First-principles data

compound, space group, functional, remark, result
SbTaC2, R3m, LDA, -, cell volume (hexagonal axes) 217.8 Å³; number of formula units Z 3
Sr-Al-Sn compound Sr3Al2Sn2, "Immm, no. 71", r2SCAN, -, cell volume 446.9 Å³; number of atoms in the cell 14
InAl5N5As, Cm, PET-OMat-S (machine-learned potential), -, cell volume 314.0 Å³; number of formula units Z 2
Ba3Lu2O5Te, "P4/mmm, no. 123", r2SCAN, -, cell volume (11 atoms) 224.2 Å³
CdMg2ZnS4 (cadmium magnesium zinc sulfide), "P3m1, no. 156", HSE03, -, cell volume 181.6 Å³; number of formula units Z 1
Bi2SeTe2, C2/m, PBE+D3(BJ), -, cell volume 614.4 Å³; number of formula units Z 4
Y-Co-Ru compound Y2CoRu3, "R-3m, no. 166", r2SCAN, -, "cell volume (hexagonal axes, 18 atoms) 308.7 Å³"
murdochite (PbCu6O8), -, r2SCAN, -, cell volume (Z = 4) 789.6 Å³
Ni-Zn-Sn compound Ni6ZnSn, "Fm-3m, no. 225", r2SCAN, -, cell volume 379.5 Å³; number of formula units Z 4
CuInC4N4, P-43m, HSE06, -, cell volume 226.3 Å³; number of formula units Z 1
NbPt3S6Se2, P2/m, PBE+D3(BJ), -, cell volume (12 atoms) 225.1 Å³
lithium tungstate-IV, -, r2SCAN, -, cell volume (Z = 4) 287.6 Å³
FeHf4S8, C2/m, r2SCAN, -, cell volume (26 atoms) 528.3 Å³
K(ClO3)(O2), "Cm, no. 8", r2SCAN, -, cell volume 241.2 Å³; number of atoms in the cell 14
monoclinic potassium chlorate, "P2_1/m, no. 11", PBE0, -, cell volume 181.5 Å³; number of formula units Z 2; volume per atom 18.15 Å³
CuZr, Cmcm, EAM (force field), doubtful: it relaxed to a cell whose proportions differ from the given one's by over 8%, cell volume (Z = 4) 145.5 Å³; volume per atom 18.18 Å³